First-principles data

- empressite (AgTe): r2SCAN0 calculated min. direct gap 1.66 eV; vs experiment: band gap = 0.73 eV (orthorhombic)
- rhombohedral Al2SnO(BO3)2 (R32, rhombohedral): r²SCAN electron Fröhlich coupling constant 6.88, Fröhlich electron-phonon coupling parameter for holes 10.7, average LO phonon energy 43 meV
- fcc nickel, neutral vacancy, Ni-rich regime: r²SCAN formation energy before relaxation 1.58 eV, change in net magnetic moment -0.6 Bohr magnetons
- In4AsP3 (Amm2), (100) surface, ending in In2P2 over In2AsP, from the bulk band edges: r2SCAN+rVV10 valence band maximum below the vacuum level 5.28 eV
- alpha-germanium monoselenide, oxygen substitutional on selenium, at the allowed chemical potentials that minimize its formation energy: r2SCAN+rVV10 with HSE06 band edges defect formation energy at the valence band maximum (q = 0) 1.14 eV, defect formation energy at the valence band maximum (q = -1) 2.55 eV, defect formation energy at the valence band maximum (q = -2) 3.60 eV
- tetragonal Cu4Au5Zn (P4/mmm, tetragonal): r²SCAN average QTAIM charge of Cu 0.37 e, average QTAIM charge of Au -0.42 e, average QTAIM charge of Zn 0.62 e
- rhombohedral Ba4Nb2TeO12 (R3m, rhombohedral): r²SCAN ion-clamped dielectric constant 4.33, ε_ion 24.7, refractive index n 2.08, Δn 0.118, below-gap reflectance 0.123, electronic polarisability 34.6 Å³ per formula unit
- monoclinic Zn2Si2As3P (C2, monoclinic), p-type conduction: HSE06 + SOC maximum power factor per unit relaxation time (PF/τ) at 300 K 10 ×10¹⁰ W/(m K² s), maximum power factor per unit relaxation time (PF/τ) at 600 K 37 ×10¹⁰ W/(m K² s), maximum power factor per unit relaxation time (PF/τ) at 900 K 70 ×10¹⁰ W/(m K² s)
- cubic Cd3BeTe4 (P-43m, cubic), tellurium self-interstitial, at the allowed chemical potentials that minimize its formation energy: r2SCAN+rVV10 with HSE06 band edges defect formation energy at the valence band maximum (q = +3) 2.22 eV, defect formation energy at the valence band maximum (q = +2) 1.43 eV, defect formation energy at the valence band maximum (q = +1) 1.32 eV, defect formation energy at the valence band maximum (q = 0) 1.67 eV, defect formation energy at the valence band maximum (q = -1) 3.56 eV, defect formation energy at the valence band maximum (q = -2) 4.84 eV
- Zr0.9Sr0.1O1.9 on top of 4H-SiC: r2SCAN with hybrid band edges (remark: a learned potential made the glass; this method failed a lab check: barrier for electrons) conduction band discontinuity (barrier for electrons) 0.298 eV
- monoclinic Hf2ZrCo2Pd2As4 (Pm, monoclinic): HSE calculated band gap 0.00 eV
- cubic Y2O3 (Ia-3), Si on Y's site: HSE (remark: some electrons of Si_Y(-2) may be the host's own) (-1/-2) level relative to the valence band maximum 5.47 eV, (-1/-2) level's depth below the conduction band minimum 0.19 eV
- monoclinic magnesium sesquicarbide (C2/m, monoclinic), silicon substitutional on carbon, 2a (0, 0, 0), allowed μi giving the lowest defect ΔHf: r2SCAN with HSE06 band edges E_form (EF at midgap) 2.88 eV
- orthorhombic Cs2GeP2 (Ibam, orthorhombic): r2SCAN+rVV10 EFG Vzz (Cs) -6.87 ×10²¹ V/m², ηQ(Cs) 0.99, Cs quadrupolar coupling constant CQ (absolute value) 0.570 MHz, frequency of the uppermost Cs NQR line 0.109 MHz, EFG Vzz (Ge) -1.64 ×10²¹ V/m², ηQ(Ge) 0.39
- orthorhombic AlGaSSe2 (Imm2, orthorhombic): PET-OMat-S (machine-learned potential) energy relative to the ordered Pmm2 structure 0.219 meV per atom
- hexagonal EuGaGe (P63/mmc, hexagonal): r²SCAN (remark: metallic, and in good metals electrons carry most of the heat) bulk-to-shear modulus ratio 1.28, longitudinal acoustic velocity 4.02 km/s, transverse wave speed cT 2.49 km/s, average sound velocity 2.74 km/s, Debye characteristic temperature 286 K, minimum lattice thermal conductivity κ_min 0.62 W/(m·K)
- SiTe2(01-11) [P-3m1]/Li2Se(111) [Fm-3m], coincidence cell 2: r2SCAN+rVV10 with HSE06 band edges (remark: this method failed a lab check: a barrier's change between two metals on one substrate) n-type SBH 3.41 eV, p-type SBH 0.265 eV
- Pd/Al2O3 interface: r2SCAN with HSE06 band edges (remark: a learned potential made the glass; doubtful) p-type SBH 3.34 eV
- geikielite (magnesium metatitanate), (10-11) slab, 12.5 Å thick film: GGA-PBEsol γ_surf 1.41 J m⁻²
- monoclinic CuZnCoF6 (C2/c, monoclinic): HSE calculated band gap 3.33 eV
- monoclinic LiHgCl3 (C2/m, monoclinic): r²SCAN (remark: doubtful: it includes the strain energy of another functional's geometry) heat of formation -1.25 eV/atom
- monoclinic Pb2Sn3HgTe6 (C2/m, monoclinic): r²SCAN lattice parameter along the a axis 19.86 angstrom, lattice parameter b 4.517 angstrom, c 8.929 angstrom, crystallographic density Dx 7.390 g cm⁻³, average nearest-neighbour interatomic distance 3.145 angstrom, interaxial angle β in the conventional cell 103.0 °
- orthorhombic ZrNb3Si2 (Fmm2, orthorhombic), ε_biax = -1% in the (010) plane: GGA-PBEsol calculated band gap 0.00 eV
- ScAlN2(100) [Pmc21] [wurtzite (11-20)] deposited on OsP2(010) [Pnnm], coincidence cell 2: r2SCAN+rVV10 work of separation 2.38 J m⁻², shortest film–substrate distance 1.67 angstrom, dipole-induced potential shift at the interface -0.664 eV
- orthorhombic NaAgUSe3 (Cmcm, orthorhombic): r2SCAN+rVV10 EFG Vzz (Na) 0.23 ×10²¹ V/m², ηQ(Na) 0.92, Na quadrupolar coupling constant CQ (absolute value) 0.590 MHz, frequency of the uppermost Na NQR line 0.334 MHz, EFG Vzz (Ag) -3.13 ×10²¹ V/m², ηQ(Ag) 0.50
- beta-PdBi2: r2SCAN+rVV10 dNN(Pd–Bi) 2.96 angstrom
- triclinic Mg4In7Ga (P-1, triclinic): r²SCAN Im ε_inter at ħω = 3 eV 4.9, Im ε_inter at ħω = 5 eV 0.97
- rhombohedral Ti2GaN (R-3m, rhombohedral), P = 10 GPa: r2SCAN+rVV10 mean density of states in a window of roughly ±0.2 eV centred on EF 0.361 states/eV per atom, average band velocity magnitude at EF 3.863 10⁵ m/s
- tetragonal Zr2FePtSb2 (I-42d, tetragonal): r²SCAN K0 146 GPa
- monoclinic Mo2As3P (Cm, monoclinic): r²SCAN plasma frequency ωp 2.59 eV, root mean square (RMS) electron velocity on the Fermi surface 4.05 ×10⁵ m/s, λ × ρ0 31.2 ×10⁻¹⁶ Ω m², lowest plasma frequency ωp 1.79 eV, largest principal value of ωp 3.59 eV, resistivity × MFP along the best axis 17.4 ×10⁻¹⁶ Ω m²
- tetragonal TaPd9In2 (P4/mmm, tetragonal): r²SCAN Im ε_inter at ħω = 0.5 eV 29, Im ε_inter at ħω = 0.75 eV 37, Im ε_inter at ħω = 1 eV 28, Im ε_inter at ħω = 1.25 eV 36, Im ε_inter at ħω = 1.5 eV 46, Im ε_inter at ħω = 2 eV 40
- orthorhombic AlGeI (Cmcm, orthorhombic): r2SCAN+rVV10 shifted to the HSE06 gap calculated absorption onset energy minus bandgap 1.18 eV, direct absorption onset at α = 10 μm⁻¹ 2.75 eV, α_direct at λ = 589 nm 0.84 per μm, limiting efficiency of a 0.5-micrometre-thick solar cell based on the direct absorption spectrum 10.6 %